Simulation summary

GGA-PBEsol predicts that LiLaS2 (space group R-3m) has a cell volume (hexagonal axes) of 266.0 Å³ and a number of atoms in the cell of 12.

LDA gives full-Heusler Ba2AuSb a volume of the unit cell of 518.2 Å³ and a number of formula units Z of 4.

GGA-PBEsol gives ordered Sn0.75Ge0.25O2 (space group P2) a unit cell volume of 135.1 Å³ and a number of atoms in the cell of 12.

PET-OMat-S (machine-learned potential) predicts that Al3BN4 (space group P-43m) has a unit cell volume (8 atoms) of 75.15 Å³.

SevenNet-l3i5 (machine-learned potential) gives SrRu2O6 (space group P-31m) a unit cell volume of 126.5 Å³, a number of atoms in the cell of 9 and a volume per atom of 14.06 Å³.

HSE predicts that BaSr2FeSn2O9 (space group P-3m1) has a volume of the unit cell of 194.3 Å³ and a number of formula units Z of 1.

GGA-PBEsol gives CoNiCuAl3 (space group Amm2) a unit cell volume of 143.2 Å³ and a number of atoms in the cell of 12.

PET-OMat-S (machine-learned potential) predicts that RuCo (space group Pm-3m) has a unit cell volume (2 atoms) of 24.97 Å³.

HSE predicts that NbNi3 (space group Pm-3m) has a volume of the unit cell (Z = 1) of 48.33 Å³.

r²SCAN+rVV10 predicts that monoclinic GaTe (space group C2/m) has a cell volume V of 730.8 Å³, a number of formula units Z of 12 and a volume per atom of 30.45 Å³.

r²SCAN+rVV10+SOC predicts that SnWS4 (space group P2/m) has a unit cell volume of 127.2 Å³ and a number of formula units Z of 1.

PET-OMat-S (machine-learned potential) predicts that BaF2 (space group P4/nmm) has a unit cell volume (6 atoms) of 114.6 Å³.

r²SCAN gives CaSO4 (space group P3121) a volume of the unit cell (18 atoms) of 225.5 Å³ and a volume per atom of 12.53 Å³.

HSE06+D3 predicts that Ba2AsF (space group Pnma) has a cell volume V of 537.4 Å³ and a number of atoms in the cell of 16.

GGA-PBEsol gives Pb2Be2S3Se (space group R3m) a unit cell volume (hexagonal axes) of 562.3 Å³ and a number of atoms in the cell of 24.

r²SCAN gives Ca6Y2O9 (space group P-31m) a volume of the unit cell of 246.8 Å³ and a number of formula units Z of 1.

r²SCAN+rVV10 gives L12 Ni3Pt (space group Pm-3m) a unit cell volume of 47.20 Å³, a number of formula units Z of 1 and a volume per atom of 11.80 Å³.

r²SCAN+SOC gives B2Al3N3P2 (space group R3m) a volume of the conventional unit cell (hexagonal axes, Z = 3) of 341.8 Å³.

OFR2 gives breithauptite (NiSb) a unit cell volume of 67.72 Å³ and a number of atoms in the cell of 4.

WC gives LiAg (space group P3m1) a unit cell volume (4 atoms) of 67.48 Å³.

r²SCAN gives Cs2Li2SiO4 (space group P-1) a volume of the conventional unit cell (Z = 2) of 287.3 Å³.

LDA predicts that CuCNS (space group P63mc) has a unit cell volume (8 atoms) of 127.6 Å³.

r²SCAN gives YNiB4 (space group Pbam) a volume of the unit cell of 230.6 Å³, a number of formula units Z of 4 and a volume per atom of 9.610 Å³.

GGA-PBEsol gives Ca3SeSi2C (space group Cmmm) a cell volume V of 371.4 Å³ and a number of formula units Z of 2.